Computed values

Compound, Symmetry, Theory, Result
BaO8S2Te, "C2/m, #12", r2SCAN, hole effective mass along the b axis 7.5 mₑ; hole effective mass mh* at 4° from [100] 8.8 mₑ; effective hole mass along a direction tilted 4° from the normal to the a–b plane 19 mₑ
SbAsTe3, Pnma, r²SCAN+rVV10, hole effective mass along the b axis 0.44 mₑ; mh* (∥ a) 0.50 mₑ; hole mass parallel to the c-axis 0.53 mₑ
Cl6LiMgMo, "P-31c, #163", r²SCAN+U, m* of holes parallel to the (001) plane 3.4 mₑ; hole mass parallel to the c-axis 2.3 mₑ
GdTe6Tl9, "I4/m, #87", r²SCAN+rVV10, m* of holes parallel to the (001) plane 0.40 mₑ; hole mass parallel to the c-axis 0.32 mₑ
Cl6Hg3Se2U, "C2/m, #12", r²SCAN+rVV10, effective hole mass along a direction tilted 11° from the normal to the a–b plane 29 mₑ; hole effective mass along the b axis 36 mₑ
GeN2Sr, "P21/c, #14", r2SCAN, effective hole mass along a direction tilted 19° from the normal to the a–b plane 2.0 mₑ; hole effective mass along the b axis 2.8 mₑ; hole effective mass mh* at 19° from [100] 4.0 mₑ
S7Sb2Zr2, "Imm2, #44", r²SCAN+rVV10, hole effective mass along the b axis 0.69 mₑ; mh* (∥ a) 2.2 mₑ; hole mass parallel to the c-axis 3.4 mₑ
Cu10Hg3S20Sn5Zn2, "C2, #5", r2SCAN, hole effective mass along the b axis 1.0 mₑ; effective mass of holes at 9° to the bc-plane normal 1.2 mₑ; hole mass 9° off the c-axis 1.7 mₑ